Calculated properties

Q: What does r2SCAN+U give for La4MgTi3O12 (P-1)?
A: The me* (DOS) is 3.2 m_e, the Nc at 300 K is 1.4e+20 cm⁻³, the separation between the lowest conduction band and the next one of the same spin is 0.05 eV, the opposite-spin CB edge relative to the overall CB minimum is 0.10 eV, the effective mass of holes is 6.4 m_e and the density of states effective mass of holes is 4.2 m_e.

Task: estimate the r²SCAN result for W5AlTa4 (P4/mmm).
Answer: frequency of the lowest Γ-point optical mode (negative values denote imaginary frequencies) 45.14 cm-1

Q: What does r2SCAN+rVV10 give for CuC8H16S4Br (I4)?
A: The ΔE_hull is 66 meV per atom, the cohesive energy is 4.04 eV per atom and the ρ is 2.10 g/cm^3.

Task: estimate the r²SCAN result for a Nb3Ge contact to AlSb(110).
Answer: areal energy density of the interface 0.83 J/m²

Task: estimate the r2SCAN+rVV10 with HSE06 band edges result for a Cd dopant on a B site (Cd_B) in hexagonal BN (remark: further charges may be stable).
Answer: (0/−) CTL above the VBM 3.03 eV and (0/−) CTL below the CBM 2.49 eV

Q: What does PET-OMat-S (machine-learned potential) give for Zn3Mg4O7 (I4/mmm) (biaxially strained by -3% in the (001) plane)?
A: The average volume per atom is 9.6 Å3/atom.

Task: estimate the HSE12s result for UCuP2 (I4/mmm) (+3% biaxial strain in the (001) plane).
Answer: density of electronic states g(E) within roughly 0.2 eV on either side of the Fermi level 0.197 states/eV per atom, spin polarisation in the vicinity of the Fermi level 24.75 % and largest single-site spin moment (m_max) 1.846 μB

Task: estimate the r2SCAN+rVV10 result for Y4BiSe2 (Cmcm).
Answer: bare plasma frequency ωpl 2.03 eV, r.m.s. Fermi speed 3.13 ×10⁵ m/s, product of resistivity and mean free path 40.7 ×10⁻¹⁶ Ω m², minimum unscreened plasma frequency 1.74 eV, largest principal plasma frequency 2.27 eV and ρλ product along the best axis 33.4 ×10⁻¹⁶ Ω m²

Task: estimate the HSE06+SOC result for conduction electrons in Pb2O3 (P21/c).
Answer: maximum power factor per unit relaxation time (PF/τ) at 300 K 11 ×10¹⁰ W/(m K² s), maximum power factor per unit relaxation time (PF/τ) at 600 K 23 ×10¹⁰ W/(m K² s) and maximum power factor per unit relaxation time (PF/τ) at 900 K 32 ×10¹⁰ W/(m K² s)

Q: What does DD-RSH-CAM with spin-orbit coupling give for ScSbSe3 (R3m)?
A: The computed electronic band gap is 1.04 eV.

Task: estimate the r2SCAN+rVV10 result for BaLi3Sb2 (C2/m).
Answer: ΔE_hull 18 meV per atom, cohesive energy 3.03 eV per atom, ρ 4.33 g/cm^3 and ΔHf (incl. SOC) -0.917 eV per atom

Q: What does r²SCAN give for CsNdNb2O7 (P4/mmm)?
A: The elastic constant C11 is 242 GPa, the elastic constant C12 is 14.9 GPa, the elastic constant C13 is 47.4 GPa, the elastic constant C33 is 94.2 GPa, the elastic constant C44 is 26.9 GPa and the elastic constant C66 is 61.1 GPa.

Task: estimate the r²SCAN result for HfScSb2 (R-3m).
Answer: average volume per atom 24.8 Å3/atom

Q: What does r²SCAN give for Ga2Mg8Ge (C2/m)?
A: The elastic constant C44 is 30.4 GPa, the elastic constant C55 is 19.3 GPa, the elastic constant C66 is 29.6 GPa, the elastic constant C15 is -12.2 GPa, the elastic constant C25 is 0.6 GPa and the elastic constant C35 is 4.1 GPa.

Q: What does r²SCAN give for PdRb2F5 (P4/mmm)?
A: The me* (DOS) is 7.2 m_e, the Nc at 300 K is 4.9e+20 cm⁻³, the separation between the lowest conduction band and the next one of the same spin is 0.00 eV, the effective mass of holes is 0.52 m_e, the density of states effective mass of holes is 6.5 m_e and the Nv at 300 K is 4.2e+20 cm⁻³.

Task: estimate the r2SCAN with HSE06 band edges result for a Ge self-interstitial (Ge_i) in TiGeO4 (Cmmm) (remark: further charges may be stable).
Answer: zero-phonon line (ZPL) for hole capture at q = +3 2.39 eV, lattice reorganization energy λ (h⁺ capture, initial q = +3) 0.63 eV, average phonon energy ⟨ħω⟩ for hole trapping at a defect of charge +3 81 meV, Huang–Rhys factor S (lower bound, hole capture, q = +3) 7.8, ΔEb (classical, nonradiative hole capture, q = +3) 1.23 eV and photoluminescence peak energy for radiative recombination of a valence-band hole with the defect in charge state +3 1.76 eV